Calculated properties

[r2SCAN] LaNi2Au (Pmma): Au 5d orbital occupancy per atom = 9.6, occupied Au 5d band centre relative to E_F = -4.97 eV
[r2SCAN] Ti7S12 (P-1) (remark: metallic, and in good metals electrons carry most of the heat): bulk/shear modulus ratio = 1.41, longitudinal sound velocity v_L = 6.03 km s⁻¹, v_t = 3.64 km s⁻¹, average sound velocity = 4.03 km s⁻¹, Θ_D = 453 K, minimal lattice thermal conductivity (k_min) = 1.1 W/(m K)
[r2SCAN+rVV10] C14H14Br2N4Pb (P2/c): DOS effective mass m*_DOS (holes) = 5.0 m_0, 300 K effective density of valence-band states N_V = 2.8e+20 per cm³, splitting of the top two valence bands = 0.00 eV
[r2SCAN] CoOs2Au2Al4 (I4mm) (remark: the magnetic order is undecided): magnetic moment per atom = 0.05 μB per atom
[PBEsol] FeAuF6 (R-3): formation energy from the elements = -1.51 eV/atom
[r2SCAN] BeCdSi2P4 (I-4), at 300 K: phonon frequency below which 50% of the heat is carried for a grain size of 100 nm = 133 1/cm, phonon frequency below which 90% of the heat is carried for a grain size of 100 nm = 243 1/cm
[PBEsol] LaFeGa5 (P4/mmm) (remark: not the ground state; doubtful): lowest zone-center optical phonon frequency (negative if imaginary) = 57.01 1/cm
[r2SCAN+rVV10] glassy Ge–Sb–Se (30 at.% Ge, 10 at.% Sb and 60 at.% Se) (remark: a learned potential made the glass): mass density = 4.65 g/cm³